Computed values

We ran r2SCAN+rVV10 on a-Ge–Sb–Te (5 at.% Ge, 25 at.% Sb and 70 at.% Te) (remark: a learned potential made the glass) and found that its mass per unit volume is 5.813 g/cm^3, its modulus of elasticity is 20.7 GPa, its average coordination number is 2.59, its mean bond length is 2.860 Å and its energy of formation is 0.0320 eV/atom.
We ran r2SCAN on La2ZnSi (Amm2) and found that its crystal density is 5.772 g/cm^3, its mean NN distance is 2.872 Å, its unit-cell parameter a is 4.182 Å, its lattice parameter b is 4.474 Å, its c lattice constant is 11.42 Å and its average distance from the Zn site to its 2 nearest neighbors is 2.555 Å.
When HfTaSn (P4/nmm) is calculated with r2SCAN (remark: elastically unstable), the crystal density is 12.8 g/cm^3.
We ran r2SCAN on GaNbO2 (P21) (no spin) and found that its crystal density is 5.89 g/cm^3, its E_coh is 5.79 eV/atom and its N(EF) is 0.096 per eV per atom.
We ran r2SCAN on DyHf3Ir2 (Pmc21) and found that its crystal density is 14.41 g/cm^3, its decomposition energy (negative if stable) is 18 meV atom⁻¹ and its N(EF) is 0.76 per eV per atom.
When HfPt5Si (P4/mmm) is calculated with r2SCAN, the crystal density is 17.75 g/cm^3, the decomposition energy (negative if stable) is -28 meV atom⁻¹, the E_coh is 6.67 eV/atom and the N(EF) is 0.15 per eV per atom.
We ran r2SCAN on NaErP2S6 (P-1) and found that its crystal density is 3.30 g/cm^3 and its decomposition energy (negative if stable) is -30 meV atom⁻¹.
We ran r2SCAN on Sc2WN4 (R-3) and found that its crystal density is 5.35 g/cm^3 and its E_coh is 6.40 eV/atom.
We ran r2SCAN on Cu2HgPbS4 (I-42m) and found that its crystal density is 6.198 g/cm^3, its mean NN distance is 2.371 Å, its unit-cell parameter a is 5.631 Å, its c lattice constant is 11.21 Å and its average distance from the Pb site to its 4 nearest neighbors is 2.601 Å.
When ZnSnO3 (R32) is calculated with r2SCAN, the crystal density is 6.779 g/cm^3, the mean NN distance is 2.026 Å, the unit-cell parameter a is 5.264 Å, the c lattice constant is 14.22 Å and the average distance from the Sn site to its 6 nearest neighbors is 2.082 Å.
When Ti2AlB2 (P-6m2) is calculated with r2SCAN, the crystal density is 3.99 g/cm^3, the decomposition energy (negative if stable) is 17 meV atom⁻¹, the E_coh is 5.90 eV/atom and the N(EF) is 0.30 per eV per atom.
We ran r2SCAN on BaNbP2 (R-3m) and found that its crystal density is 5.371 g/cm^3, its mean NN distance is 2.728 Å, its unit-cell parameter a is 3.799 Å, its c lattice constant is 21.68 Å and its average distance from the Nb site to its 6 nearest neighbors is 2.596 Å.
We ran r2SCAN on Zn2Pb3Te5 (I-4m2) and found that its crystal density is 5.951 g/cm^3, its mean NN distance is 2.865 Å, its unit-cell parameter a is 4.578 Å, its c lattice constant is 37.02 Å and its average distance from the Pb site to its 4 nearest neighbors is 3.132 Å.
We ran r2SCAN on CePd2Al3 (P6/mmm) and found that its crystal density is 6.63 g/cm^3, its decomposition energy (negative if stable) is -52 meV atom⁻¹, its E_coh is 4.69 eV/atom and its N(EF) is 0.59 per eV per atom.
When Y4Pb7Ge (Cm) is calculated with r2SCAN, the crystal density is 9.405 g/cm^3, the mean NN distance is 3.133 Å, the unit-cell parameter a is 8.908 Å, the lattice parameter b is 8.895 Å, the c lattice constant is 8.659 Å and the angle β between the conventional lattice vectors a and c is 104.8 degrees.
When Sc2ZrO5 (Cmc21) is calculated with r2SCAN, the crystal density is 4.01 g/cm^3, the decomposition energy (negative if stable) is 22 meV atom⁻¹ and the E_coh is 7.29 eV/atom.
When Ti3CdC2 (P-3m1) is calculated with r2SCAN, the crystal density is 5.82 g/cm^3, the decomposition energy (negative if stable) is -14 meV atom⁻¹, the E_coh is 5.85 eV/atom and the N(EF) is 0.35 per eV per atom.
When amorphous Al69La31 oxide is calculated with r2SCAN+rVV10 (remark: a learned potential made the glass), the volumetric mass density is 4.32 g/cm^3.
We ran r2SCAN on ScZr2In (P4/mmm) and found that its crystal density is 6.33 g/cm^3, its decomposition energy (negative if stable) is 40 meV atom⁻¹, its E_coh is 4.74 eV/atom and its N(EF) is 0.89 per eV per atom.
When Y3LuB4 (Cm) is calculated with r2SCAN, the crystal density is 5.591 g/cm^3, the mean NN distance is 2.150 Å, the unit-cell parameter a is 7.066 Å, the lattice parameter b is 6.366 Å, the c lattice constant is 6.643 Å and the angle β between the conventional lattice vectors a and c is 105.4 degrees.
We ran a learned potential on amorphous Ge20Te80 and found that its density (d) is 5.382 g/cm^3, its total atomic number density is 27.794 atoms/nm³ and its average coordination number is 2.595.
When Ba3Sn3Bi4 (C2/m) is calculated with r2SCAN, the crystal density is 7.03 g/cm^3, the decomposition energy (negative if stable) is 127 meV atom⁻¹, the E_coh is 3.07 eV/atom and the N(EF) is 0.37 per eV per atom.
When BaCa3Pb2O8 (Pm) is calculated with r2SCAN, the crystal density is 6.39 g/cm^3, the decomposition energy (negative if stable) is 40 meV atom⁻¹ and the E_coh is 4.89 eV/atom.
We ran r2SCANh on Cu15ZnB16PSe31 (P1) and found that its crystal density is 5.65 g/cm^3 and its decomposition energy (negative if stable) is 32 meV atom⁻¹.